Computed values

Q: What does SevenNet-0 (machine-learned potential) give for Na$_{2}$SbNbO$_{6}$ (space group #225)?
A: The volume of the conventional unit cell (Z = 4) is 507.1 Å³.

Task: estimate the PBEsol result for Ba2WTeO8 (space group I-4).
Answer: unit cell volume (Z = 2) 399.2 Å³

Q: What does PBE give for BeLiBO$_{3}$ (space group #2)?
A: The volume of the conventional unit cell is 104.9 Å³ and the number of atoms in the cell is 12.

Task: estimate the PBEsol result for Sn3C2Si3 (space group P3m1).
Answer: unit cell volume 141.5 Å³ and number of formula units Z 1

Task: estimate the r2SCAN+U result for CuCoMnF₆ (copper cobalt manganese fluoride) (space group C2, monoclinic).
Answer: conventional cell volume 212.0 Å³ and number of atoms in the cell 18

Task: estimate the PBE+U result for Fe$_{2}$AgLiO$_{4}$ (space group #74).
Answer: unit cell volume (32 atoms) 347.8 Å³

Task: estimate the PBEsol result for InYS$_{3}$ (space group #62).
Answer: cell volume V (Z = 4) 428.2 Å³

Task: estimate the PBEsol result for SrBaLi$_{2}$H$_{6}$ (space group #123).
Answer: cell volume 115.0 Å³, number of formula units Z 1 and volume per atom 11.50 Å³

Task: estimate the SevenNet-0 (machine-learned potential) result for UAsSe (space group #129).
Answer: volume of the conventional unit cell (Z = 2) 132.3 Å³

Q: What does r²SCAN give for AlPtMgLi (space group #216)?
A: The unit cell volume is 238.1 Å³ and the number of formula units Z is 4.

Q: What does PET-OMAD-S (machine-learned potential) give for Nb$_{2}$CN (space group #44)?
A: The conventional cell volume is 345.5 Å³, the number of atoms in the cell is 32 and the volume per atom is 10.80 Å³.

Q: What does r²SCAN give for TcSc$_{2}$O$_{5}$ (space group #63)?
A: The unit-cell volume is 412.8 Å³ and the number of formula units Z is 4.

Task: estimate the r²SCAN result for Ir$_{2}$Ta$_{2}$Ca (space group #139).
Answer: conventional cell volume 205.6 Å³ and number of formula units Z 2

Task: estimate the r2SCAN+D3(BJ)-ATM result for Na$_{7}$SbO$_{6}$ (space group #146).
Answer: unit-cell volume (hexagonal axes, 42 atoms) 535.3 Å³ and volume per atom 12.74 Å³

Q: What does r2SCAN+rVV10 give for SnBeSe2 (space group P63mc)?
A: The volume of the conventional unit cell (8 atoms) is 187.8 Å³ and the volume per atom is 23.47 Å³.

Q: What does r²SCAN give for SnPO$_{4}$F (space group #62)?
A: The unit cell volume (Z = 4) is 359.0 Å³ and the volume per atom is 12.82 Å³.